| Formula | Space group | Theory | Electronic specific-heat coefficient γ [mJ/(mol K²)] |
|---|---|---|---|
| VTaSi2As2 | P4mm | PBEsol+DMFT | 5.724 |
| NbTaZr2Ge2 | Immm | PBEsol+DMFT | 6.876 |